First-principles data

Calculations on a Mg monovacancy (v(Mg)) in Mg₃V₂O₈ (magnesium orthovanadate) (R3̄m) with r²SCAN with HSE06 band edges (remark: further charges may be stable) yield a zero phonon line (electron capture at charge -1) of 3.61 eV, a relaxation energy (electron capture at charge -1) of 0.80 eV, a mean phonon energy (electron capture at charge -1) of 76 meV, a lower bound on the Huang Rhys factor (electron capture at charge -1) of 10.5, a classical barrier to nonradiative capture (electron capture at charge -1) of 2.46 eV and an emission peak if radiative (electron capture at charge -1) of 2.81 eV.
With DFT (r2SCAN), we obtain for CaMgP₂O₇ (calcium magnesium pyrophosphate) (P1̄) (at 600 K) a median free path (heat carriers) of 2.0 nm, a median speed (heat carriers) of 3.1 km/s and a median lifetime (heat carriers) of 0.70 ps.
Calculations on LaAuTe (P4/nmm) with r²SCAN+rVV10 yield a resistivity times mean free path along worst axis of 967 ×10⁻¹⁶ Ω m².
With r²SCAN with HSE06 band edges, we obtain for the Pd self-interstitial (Pdᵢ) in Ta₂Pd₃Se₈ (Pbam) (in the growth that favours it most) (remark: further charges may be stable) a formation energy with Fermi level at valence band top (charge +1) of 0.42 eV and a formation energy with Fermi level at valence band top (charge 0) of 0.64 eV.
Calculations on YAgZnGa₂ (I4̄m2) with DFT (r2SCAN) yield a states at the Fermi level of 0.33 per eV per atom.
Calculations on BaTiMnP2O (Pmmm) with hybrid DFT (HSE06) yield a calculated band gap of 0.00 eV.
With DFT (r2SCAN), we obtain for SrAu₆Bi₂ (Immm) an interband ε2 (3 eV) of 12 and an interband ε2 (5 eV) of 5.2.
Calculations on Pr2(C2O4)(HPO3)2·4H2O (P-1) with DFT (r2SCAN) yield a shear modulus of 18.9 GPa, a Young's modulus of 48.6 GPa, a Poisson ratio of 0.29, a density of 2.94 g/cm³, a hydrostatic bulk modulus of 30.4 GPa and a universal anisotropy index of 2.8.
Calculations on a (110)-oriented Nb₃SiN surface (Cmcm) (6.3 Å film) with PBEsol+DMFT yield a largest lasting moment of a d shell in the paramagnet of 0.143 μB, a largest instantaneous moment of a d shell of 1.719 μB and a mass enhancement of the quasiparticles of 1.102.
With r²SCAN with HSE06 band edges, we obtain for F incorporated on the O sublattice (FO) in zircon-type holmium arsenate (in the growth that favours it most) a formation energy with Fermi level in mid gap of 1.23 eV.
With r²SCAN+rVV10, we obtain for fluorite ThO₂(111) on a cubic SrF₂(111) substrate a work of separation of 1.52 J/m², a shortest distance across of 2.48 Å and an interface dipole of 0.287 eV.
With DFT (r2SCAN), we obtain for YNiCu2Ga (Imm2) a mean Bader basin volume (Y) of 15.3 Å³, a mean Bader basin volume (Ni) of 16.4 Å³, a mean Bader basin volume (Cu) of 15.7 Å³ and a mean Bader basin volume (Ga) of 16.1 Å³.
Calculations on the (201) face of Cd₂(SeO₃)(SeO₄) (Cm) with DFT (r2SCAN) (remark: may be polar) yield a surface energy of 0.80 J/m².
With vdW-DF-cx, we obtain for Ge incorporated on the As sublattice (GeAs) (site 2 of 3) in In₆N₂PAs₃ (P1) (1 in 6) (remark: doubtful: it includes the strain energy of another functional's geometry) a substitution energy of 0.80 eV.
Calculations on In2Al2PSb2As (C2) (on the lattice of Ga2Al2PSb2As) with DD-RSH-CAM+SOC yield a calculated band gap of 1.50 eV.
With r²SCAN+rVV10 and r²SCAN, we obtain for NaHoSe₂ (R3̄m) an electron Frohlich coupling of 1.73, an electron polaron binding of 47 meV, an electron polaron mass of 0.70 m_e, a hole Frohlich coupling of 1.92, a hole polaron binding of 53 meV and a hole polaron mass of 1.1 m_e.
Calculations on Pd₂AgS (P2₁/c) with DFT (r2SCAN) yield a states at the Fermi level of 0.52 per eV per atom.
Calculations on C2H5Cl (P21/c) with r²SCAN+rVV10 yield an energy above hull of 45 meV/atom, a cohesive energy of 3.83 eV/atom and a density of 1.34 g/cm³.
Calculations on the (001) face of Co₃(BO₃)₂ (cobalt orthoborate) (Pnnm) (terminated by Co over 2 O, from the bulk band edges) with r²SCAN+U yield a surface electron affinity of 2.56 eV.
Calculations on Co₂Cu₄Al₉ (P3̄m1) with DFT (PBEsol) yield a density of states within about 0.4 eV of the Fermi level of 0.242 states/eV per atom.
Calculations on Ca₄RuIr₂ (C2/m) with DFT (r2SCAN) yield a field gradient Vzz (Ru) of 8.76 ×10²¹ V/m², a field gradient's asymmetry (Ru) of 0.01, a quadrupole coupling size (Ru) of 97.5 MHz and a highest NQR line (Ru) of 29.2 MHz.
With r²SCAN+rVV10, we obtain for Si₀.₅₄B₀.₄Li₀.₀₆O₁.₇₁ glass (remark: a learned potential made the glass) a mean Born charge (B) of 2.26 e, a mean Born charge (Li) of 1.07 e, a mean Born charge (O) of -1.59 e and a mean Born charge (Si) of 3.24 e.
Calculations on In₂AlP₃ (P3m1) with DFT (PBEsol) yield a calculated smallest direct gap of 1.155 eV.
Calculations on Ga₂GeTe (I4̄2d) (at 300 K) with r²SCAN+rVV10 yield a lattice thermal conductivity (a) of 11 W/(m K), a lattice thermal conductivity (b) of 11 W/(m K) and a lattice thermal conductivity (c) of 9.6 W/(m K).